Formula  Symmetry  Functional  Result
Ca2MgSb2  P-3m1  r2SCAN+rVV10  net magnetic moment 0.00 μB/formula unit
CaMg₅Ni₂O₈  I4/mmm, tetragonal  r2SCAN  magnetic moment 0.00 μB per formula unit
CsSrVO₄  P2₁/m, monoclinic  PBE  net moment m per formula unit 0.00 Bohr magnetons
Sc₄HfCo₅  P4/mmm, tetragonal  r2SCAN  total magnetization 1.73 μB per formula unit